* Ru2VGe (ruthenium vanadium germanide) (Fm-3m, No. 225): PET-OMATPES (a learned potential that was trained on r²SCAN), at its own relaxed structure and not DFT's cell volume 215.0 Å³, number of formula units Z 4, volume per atom 13.44 Å³
* Ti-Zn-Ga compound Ti5ZnGa2 (I4/mmm, No. 139): r²SCAN cell volume (16 atoms) 253.0 Å³
* Mo-Re-Tc compound MoReTc2 (P4_2/mmc, No. 131): r²SCAN cell volume 119.0 Å³, number of formula units Z 2
* Rh40Be19Si21 (rhodium beryllium silicide) (I4/m, No. 87): r²SCAN cell volume 1854 Å³, number of atoms in the cell 160, volume per atom 11.59 Å³
* Cu2HgSnS4 (I-42m): GGA-PBEsol cell volume (16 atoms) 333.2 Å³
* InScO3 (indium scandium oxide) (C2/m, No. 12): MACE-MPA-0 (machine-learned potential) cell volume 260.7 Å³, number of atoms in the cell 20
* inyoite (CaB3O3(OH)5·4H2O): r²SCAN0 cell volume 961.6 Å³, number of atoms in the cell 116
* aluminum perrhenate (R3c, No. 161): r²SCANh cell volume (hexagonal axes, Z = 6) 1626 Å³
* Fe-Pt compound FePt3 (R-3m, No. 166): r²SCAN+rVV10 cell volume (hexagonal axes, Z = 3) 174.1 Å³, volume per atom 14.51 Å³
* CsRb3H4 (cesium rubidium hydride) (Pm-3m, No. 221): GGA-PBEsol cell volume 219.5 Å³, number of formula units Z 1, volume per atom 27.43 Å³
* Au-Ag compound AuAg (R-3m, No. 166): SCAN+rVV10 cell volume (hexagonal axes, 6 atoms) 100.9 Å³
* GdCr2B6 (gadolinium chromium boride) (Immm, No. 71): GGA-PBE cell volume 166.0 Å³, number of atoms in the cell 18